Computed values

- NiIn2TiO6 (space group P-6m2): PET-OMat-S (machine-learned potential) conventional cell volume (Z = 1) 122.9 Å³
- KLaSiS4 (space group P21): r²SCAN+rVV10 conventional cell volume (Z = 2) 355.5 Å³, volume per atom 25.39 Å³
- Cu2MoSe4 (space group P-42m): rev-vdW-DF2 conventional cell volume (7 atoms) 165.5 Å³, volume per atom 23.65 Å³
- trigonal PbSi11 (space group P3m1): PBEsol conventional cell volume (12 atoms) 255.3 Å³
- monoclinic KSb (space group P21/c): PBE conventional cell volume (Z = 8) 637.0 Å³
- monoclinic Sr2Pd2Zn (space group C2/c): PBEsol conventional cell volume 464.7 Å³, number of formula units Z 4, volume per atom 23.24 Å³
- cubic SnGe (space group Fm-3m): PET-MAD-S 1.6 (machine-learned potential) conventional cell volume 191.5 Å³, number of formula units Z 4
- monoclinic Sr2MgCdAs2Se (space group P2/m): r2SCAN conventional cell volume (14 atoms) 377.6 Å³
- rhombohedral Au6Zn8Ga (space group R-3): PBEsol conventional cell volume (hexagonal axes) 763.4 Å³, number of formula units Z 3, volume per atom 16.96 Å³
- K2NaAlP2 (space group Ibam): HSEsol conventional cell volume 591.1 Å³, number of atoms in the cell 24
- hexagonal Pd2BiSb (space group P-6m2): r2SCAN conventional cell volume (Z = 1) 86.96 Å³
- tetragonal MnCo4Ni3 (space group P-4m2): MEAM (force field) conventional cell volume 89.05 Å³, number of atoms in the cell 8, volume per atom 11.13 Å³